formula	space group	system	functional	remark	energy of formation [eV]
Ag3AuS2	C2/c	neutral O in an interstitial position, 24-atom cell, from the pure elements	r2SCAN	-	-0.12
Sr2Pd4CuSb3	P-4m2	neutral Sb vacancy, site 2g at 0 0.5 0.87, Sb-rich	r2SCAN	-	2.52
ordered PbS0.75Se0.25	P-1	neutral Se-on-S antisite defect (site 2 of 4), 32-atom cell, from the pure elements	r2SCAN	-	0.06
Ga2AlN3	Cc	neutral N vacancy (site 1 of 3), 36-atom cell, from the pure elements	PBEsol	-	4.76
CN2NbZr2	I4/mmm	neutral N-on-C antisite defect, 30-atom cell, from the pure elements	r2SCAN	-	-1.17
Mg2Zn3S4Se	Cm	neutral Mg vacancy (next to 3 S and 1 Se), 30-atom cell, from the pure elements	r2SCAN	-	5.98
Sm11Ni4In9	Cmmm	neutral In vacancy, site 8q at 0.15 0.07 0.5, In-rich	r2SCAN	ends as Ni on In's site beside a vacancy of Ni	2.14
CaO4Ru	I41	neutral Cu in an interstitial position, 24-atom cell, from the pure elements	rMS-RPBEl	doubtful: it includes the strain energy of another functional's geometry	1.24
ordered GaAs0.125Sb0.875	P2	neutral Sb vacancy defect (site 1 of 3), 32-atom cell, from the pure elements	mBEEF	doubtful: it includes the strain energy of another functional's geometry	3.36
AsMnSe4	-	neutral Se-on-As antisite defect in a sheet, 36-atom cell, from the pure elements	PET-OMat-S (machine-learned potential)	-	0.60
WTi2SiC4	Pm	neutral C vacancy (next to 2 Si and 2 W), 32-atom cell, from the pure elements	PET-OMAD-S (machine-learned potential)	-	1.54
Hf5Si4	P-31m	neutral O interstitial, 54-atom cell, Si-rich	HSE06	doubtful: it includes the strain energy of another functional's geometry	-2.11
AgCu4Ti	F-43m	neutral Cu vacancy defect, 24-atom cell, from the pure elements	optB86b-vdW	doubtful: it includes the strain energy of another functional's geometry	0.88
IrNbO6Sr2	C2/m	neutral O vacancy defect, O-rich	r2SCAN	-	4.48
AgCaSr	I4mm	neutral Ca vacancy defect, 27-atom cell, from the pure elements	r2SCAN	-	1.07
IrZn3	Pm-3m	neutral Ir vacancy defect, Ir-rich	r2SCAN	-	0.49
Ge3MgRh4Sr2	P-4m2	neutral Ge vacancy defect (5-fold site), 30-atom cell, from the pure elements	optPBE-vdW	doubtful: it includes the strain energy of another functional's geometry	2.84
S3Se5Ta2W2	P3m1	neutral S-on-W antisite defect (site 2 of 2), 36-atom cell, from the pure elements	r²SCAN+rVV10	-	4.67
AsLa2Pd	Cmcm	neutral Pd vacancy defect, 32-atom cell, from the pure elements	PBEsol	-	1.69
WO3	P-421m	neutral Cu interstitial, 32-atom cell, W-rich	PET-MAD-S 1.6 (machine-learned potential)	-	1.30
AlGa3InN6Sc	R3	neutral N vacancy defect (next to 3 Ga and 1 Sc), 24-atom cell, from the pure elements	PET-MAD-S 1.6 (machine-learned potential)	-	3.03
Nb4Ta3Zr	P4/mmm	neutral Ta vacancy defect (site 2 of 3), 32-atom cell, from the pure elements	r2SCAN	doubtful	2.63
S7TeVW3	P3m1	neutral Te-on-S antisite defect (site 2 of 7), 36-atom cell, from the pure elements	vdW-DF-C09	doubtful: it includes the strain energy of another functional's geometry	1.61
K2PdS	Cmcm	neutral S vacancy defect, S-rich	r2SCAN	-	4.34
InSe4Sn3	P4/mmm	neutral Sn-on-Se antisite defect (next to 1 In and 5 Sn), 32-atom cell, from the pure elements	optPBE-vdW	doubtful: it includes the strain energy of another functional's geometry	1.82
C6Nb2Si3W	P3m1	neutral Si vacancy defect (site 1 of 3), 48-atom cell, from the pure elements	SG4	doubtful: it includes the strain energy of another functional's geometry	5.91
CaN2Zr	C2/c	neutral N vacancy defect, N-rich	r2SCAN	-	2.62
Ba3Ir4In4	I-42m	neutral Ir vacancy, 33-atom cell, from the pure elements	MS0	doubtful: it includes the strain energy of another functional's geometry	0.76
AuGaMg	P-62m	neutral Au vacancy defect, site 1a at 0 0 0, Au-rich	r2SCAN	-	1.48
Ni3P	Pnma	neutral P vacancy, P-rich	r2SCAN	-	3.17
InZr2	P63/mmc	neutral Zr vacancy defect (14-fold site), 36-atom cell, Zr-rich	N12	doubtful: it includes the strain energy of another functional's geometry	2.18
CdSe3Te4Zn6	R3m	neutral Te-on-Se antisite defect (site 1 of 3), 42-atom cell, from the pure elements	LDA	doubtful: it includes the strain energy of another functional's geometry	0.41